When Mn3Ga2Al2 [C2/m, monoclinic] is calculated with SevenNet-l3i5 (machine-learned potential), the unit cell volume is 189.2 Å³, the number of atoms in the cell is 14 and the volume per atom is 13.52 Å³. When Co6Zn2CdSi3 [Cmmm, orthorhombic] is calculated with r²SCAN, the unit cell volume (24 atoms) is 273.0 Å³. We ran optB86b-vdW on MoFe2Al [I4/mmm, tetragonal] and found that its unit cell volume is 99.00 Å³ and its number of formula units Z is 2. When NaTlSe2 [R-3m, rhombohedral] is calculated with r²SCAN, the unit cell volume (hexagonal axes, 12 atoms) is 304.5 Å³. When Al2B2N3P [R3m, rhombohedral] is calculated with rev-vdW-DF2, the unit cell volume (hexagonal axes, 24 atoms) is 240.1 Å³. We ran r2SCAN+D4 on SiIF3 [P2_1/m, monoclinic] and found that its unit cell volume (10 atoms) is 218.4 Å³ and its volume per atom is 21.84 Å³. We ran GGA-PBE on LiTi2S4 [Fd-3m] and found that its unit cell volume (56 atoms) is 1051 Å³. When WMo3S7Se [P3m1, trigonal] is calculated with PBE+D3(BJ), the unit cell volume is 211.5 Å³ and the number of formula units Z is 1. When Y5Cu4Al [P4/mmm, tetragonal] is calculated with HSE, the unit cell volume is 217.7 Å³ and the number of formula units Z is 1. When Na2Te [P4/nmm, tetragonal] is calculated with LDA, the unit cell volume (6 atoms) is 165.8 Å³ and the volume per atom is 27.63 Å³. When Mg3ZnO4 [P-43m] is calculated with rigid-ion Morse (force field), the unit cell volume is 96.02 Å³ and the number of formula units Z is 1. When Tl2TeCl4I2 [I4/m, tetragonal] is calculated with PET-OMat-S (machine-learned potential), the unit cell volume (18 atoms) is 654.0 Å³.